DFT results

formula; symmetry; theory; c44 [GPa]; ν_VRH
Br1 Sb1 Se1; P6₃mc; MACE-MPA-0+D3(BJ) (machine-learned potential); 8.64; 0.290